DFT results

1. TaCo2Cu (#156): DFT (PBE) (remark: another spin order may be lower) magnetic moment per formula unit 3.07 μB
2. Sr2Pd4Sn3 (#64): DFT (r2SCAN) magnetic moment per formula unit 0.00 μB
3. CoGeCrO4 (#62): DFT (r2SCAN) magnetic moment per formula unit 0.00 μB
4. Mn6Co5Ni (#71): HISS magnetic moment per formula unit 30.59 μB